Calculated properties

| Compound | Symmetry | Case | Functional | Remark | Result |
|---|---|---|---|---|---|
| Ti2Ag | I4/mmm | on the lattice of Zr2Ag | GGA-PBEsol | - | basal-plane ρ_e-ph at 300 K 46.16 μΩ·cm; c-axis electron-phonon resistivity at 300 K 32.76 μΩ·cm; EPC constant λ 0.358; electron mean free path at 300 K 4.705 nm |
| orthorhombic Si8CGe7 | Amm2 | uniaxial strain ∥ [100]: -1% | r2SCAN meta-GGA | - | V/N 20 A^3/atom |
| orthorhombic In2Ba3O4S2 | Amm2 | - | r²SCAN+rVV10 | - | theoretical minimum direct band gap 2.60 eV |
| TaRuNiAl | P4mm | - | MACE-MPA-0 (machine-learned potential) | doubtful: it relaxed to a cell whose proportions differ from the given one's by over 8% | compression modulus 205 GPa |
| monoclinic AgY2LiS4 | P2/m | - | HSE06 hybrid DFT | - | theoretical band-gap energy 2.7 eV |
| GaMoO3 | P-1 | - | r2SCAN meta-GGA | - | net spin moment 0.0 Bohr magnetons per atom |
| orthorhombic MgSe2 | Pnnm | - | r²SCAN+rVV10 | - | large-polaron mass m_pol (electrons) 0.492 m0; hole large-polaron effective mass 0.918 m0; Fröhlich coupling constant for electrons 0.72; Fröhlich polaron binding energy for electrons 26.8 meV; dimensionless Fröhlich parameter α (holes) 0.97; Fröhlich polaron binding energy for holes 35.8 meV |
| MoTe2 | - | nanosheet, two monolayers stacked with a 180° twist, tellurium above molybdenum | rev-vdW-DF2 | - | interlayer binding energy of the bilayer 0.359 J/m^2 |